Crystal, Space group, Method, Remark, Result
GeSiO4, P21, DFT (PBE), -, unit-cell volume 193.8 Å³; number of atoms in the cell 12
Sn3Pd4Sr2As, P-4m2, r2SCAN meta-GGA, -, unit-cell volume 226.7 Å³; number of atoms in the cell 10
C12H28O4P2PtS4, P-1, r2SCAN+rVV10, -, unit-cell volume (51 atoms) 525.3 Å³; volume per atom 10.30 Å³
MoZr3, Immm, HSE06 hybrid DFT, -, unit-cell volume (8 atoms) 168.6 Å³
Al2AsPO8, I-4, PBE+D3, -, unit-cell volume (Z = 4) 730.9 Å³; volume per atom 15.23 Å³
Ga2ZnHf, P4/mmm, r2SCAN meta-GGA, -, unit-cell volume 64.68 Å³; number of formula units Z 1
Ti2HfSiO8, Cmm2, r2SCAN meta-GGA, -, unit-cell volume 245.9 Å³; number of formula units Z 2
SnCoCdSe4, I-4, DFT (PBEsol), not the ground state, unit-cell volume 364.2 Å³; number of atoms in the cell 14
HfBa2O4, I4/mmm, DFT (PBE), -, unit-cell volume (14 atoms) 240.0 Å³; volume per atom 17.15 Å³
CuAu2SbS4, I-42m, r2SCAN meta-GGA, -, unit-cell volume (16 atoms) 352.6 Å³
Mg2NaKAs2, P4mm, r2SCAN meta-GGA, -, unit-cell volume (6 atoms) 150.2 Å³
HgCd2ZnS3Se, Pm, r2SCAN0, -, unit-cell volume 196.4 Å³; number of formula units Z 1; volume per atom 24.55 Å³
SnV3Se8, P-3m1, rev-vdW-DF2, -, unit-cell volume (Z = 1) 260.4 Å³; volume per atom 21.70 Å³
TaMoN, P4/nmm, DFT (PBEsol), -, unit-cell volume (Z = 2) 72.83 Å³
CuLaSb, P6_3/mmc, DFT-LDA, -, unit-cell volume 140.0 Å³; number of atoms in the cell 6; volume per atom 23.34 Å³
Al3GaBAs5, R3m, r2SCAN meta-GGA, -, unit-cell volume (hexagonal axes) 633.4 Å³; number of atoms in the cell 30
YNb5VSn6, Cmm2, DFT (PBE), -, unit-cell volume (26 atoms) 548.2 Å³; volume per atom 21.09 Å³
Tl2LaCsI6, R3, WC, -, unit-cell volume (hexagonal axes) 1454 Å³; number of formula units Z 3
ReHf3S8, Pmm2, PBE+D3(BJ), -, unit-cell volume 241.3 Å³; number of atoms in the cell 12
SrIn2P2, R-3m, r2SCAN meta-GGA, -, "unit-cell volume (hexagonal axes, 15 atoms) 396.7 Å³"
RhCr, P4/mmm, DFT (PBEsol), -, unit-cell volume 24.87 Å³; number of atoms in the cell 2; volume per atom 12.43 Å³
HgPbBr2I2, C2/m, LDA+U, -, unit-cell volume 399.7 Å³; number of formula units Z 2
Hf2CCl2, P-3m1, r2SCAN+D4, -, unit-cell volume (5 atoms) 89.90 Å³
CrTiP, P-62m, DFT (PBEsol), -, unit-cell volume 111.6 Å³; number of atoms in the cell 9
Ti3Fe3CsF22, P1, r2SCAN+U, -, unit-cell volume (Z = 1) 592.2 Å³
AlSc7N8, P4/mmm, HSE06 hybrid DFT, -, unit-cell volume 175.8 Å³; number of formula units Z 1
titanium dioxide(B), C2/m, DFT-LDA, -, unit-cell volume 276.3 Å³; number of formula units Z 8; volume per atom 11.51 Å³
Ga2La3Si2, C2/m, r2SCAN meta-GGA, -, unit-cell volume 347.1 Å³; number of atoms in the cell 14
NaMnSnO4, Cmcm, PBE+U, -, unit-cell volume (28 atoms) 368.8 Å³
NbHfCN, P3m1, PET-MAD-S 1.6 (machine-learned potential), -, unit-cell volume 45.74 Å³; number of atoms in the cell 4; volume per atom 11.43 Å³
Ta2Pr3N6, I4/mmm, r2SCAN meta-GGA, -, unit-cell volume 327.6 Å³; number of atoms in the cell 22
Ta2Si2P5, R3m, r2SCAN+rVV10, -, "unit-cell volume (hexagonal axes, Z = 3) 495.5 Å³; volume per atom 18.35 Å³"